Calculated properties

Within MACE-MPA-0 (machine-learned potential), PbSe2 (lead diselenide) (Pa-3) is found to have a lowest optical phonon at the zone centre (negative if imaginary) of 18.36 cm⁻¹.

Al2AuPt3Y2 (P3m1) was studied in PET-OMat-S (machine-learned potential), where its lowest optical phonon at the zone centre (negative if imaginary) equals 61.96 cm⁻¹.

Ba2SSeTe2 (P1) (biaxial ε_∥ = -2.4%, (001) plane) was studied in hybrid DFT (HSE06), where its lowest optical phonon at the zone centre (negative if imaginary) equals 32.45 cm⁻¹.

Within PET-OMat-S (machine-learned potential), FeNbPt2 (P4/mmm) is found to have a lowest optical phonon at the zone centre (negative if imaginary) of 84.47 cm⁻¹.

AuMgSe4Zn2 (I-42m) was studied in DFT-PBEsol, where its lowest optical phonon at the zone centre (negative if imaginary) equals 36.63 cm⁻¹.

Within optB88-vdW, TiSe2 (titanium(IV) selenide) (P63mc) is found to have a lowest optical phonon at the zone centre (negative if imaginary) of 27.31 cm⁻¹.

ordered LiCl0.75Br0.25 (Pm-3m) (biaxial ε_∥ = +1.2%, (001) plane) was studied in PET-OMat-S (machine-learned potential), where its lowest optical phonon at the zone centre (negative if imaginary) equals 66.31 cm⁻¹.

Within GFN1-xTB (tight binding), Pb3Se3SnTe (R3m) (biaxial ε_∥ = -1%, (0001) plane) is found to have a lowest optical phonon at the zone centre (negative if imaginary) of 42.76 cm⁻¹.

Within DFT (LDA), wurtzite cadmium(II) sulfide (P63mc) is found to have a lowest optical phonon at the zone centre (negative if imaginary) of 41.27 cm⁻¹.

Within DFT-PBEsol, SSe2Sr3 (Immm) is found to have a lowest optical phonon at the zone centre (negative if imaginary) of 90.99 cm⁻¹, a mean electronic relative permittivity of 5.236 and a long-wavelength refractive index (mean over directions) of 2.288.

Within HSE06+D3(BJ), InSSbSe2 (P3m1) (shear strain of +1.5% between the [11-20] and [1-100] directions) is found to have a lowest optical phonon at the zone centre (negative if imaginary) of 43.39 cm⁻¹.

Within MACE-MPA-0 (machine-learned potential), AlHf2Nb (P4/mmm) is found to have a lowest optical phonon at the zone centre (negative if imaginary) of 91.59 cm⁻¹.

double perovskite tricalcium tungstate (biaxial ε_∥ = +2.4%, (100) plane) was studied in PET-OMat-S (machine-learned potential), where its lowest optical phonon at the zone centre (negative if imaginary) equals 73.77 cm⁻¹.

F4NiSr (Cmcm) was studied in MACE-MPA-0 (machine-learned potential), where its lowest optical phonon at the zone centre (negative if imaginary) equals -113.7 cm⁻¹.

SbGa3P3As (R3m) was studied in PET-OMat-S (machine-learned potential), where its lowest optical phonon at the zone centre (negative if imaginary) equals 26.14 cm⁻¹.

Within DFT (LDA), Cu2ZnSnS2Te2 (Fmm2) is found to have a lowest optical phonon at the zone centre (negative if imaginary) of 55.09 cm⁻¹.

D022 MoNi3 was studied in DFT (r2SCAN), where its lowest optical phonon at the zone centre (negative if imaginary) equals 195.3 cm⁻¹.

Within hybrid DFT (HSE06), Ta4Nb (R-3m) is found to have a lowest optical phonon at the zone centre (negative if imaginary) of 98.16 cm⁻¹.

Within DFT-PBEsol, WAl3 (Pm-3m) is found to have a lowest optical phonon at the zone centre (negative if imaginary) of 189.1 cm⁻¹.

Within MACE-MPA-0 (machine-learned potential), NaRbS (P-6m2) is found to have a lowest optical phonon at the zone centre (negative if imaginary) of 36.06 cm⁻¹.

Al3AsGaSb3 (R3m) was studied in MACE-MPA-0 (machine-learned potential), where its lowest optical phonon at the zone centre (negative if imaginary) equals 42.31 cm⁻¹.

Within PET-MAD-S 1.6 (machine-learned potential), CuPd3W2 (Pmm2) (at the lattice parameters of W2PtPd3) is found to have a lowest optical phonon at the zone centre (negative if imaginary) of 58.56 cm⁻¹.

Within DFT (r2SCAN), MgPbSn2Te4 (P2/m) is found to have a lowest optical phonon at the zone centre (negative if imaginary) of 14.32 cm⁻¹.

AgAuTeY2 (P-6m2) (P = 1.5 GPa) was studied in DFT (r2SCAN), where its lowest optical phonon at the zone centre (negative if imaginary) equals 46.40 cm⁻¹.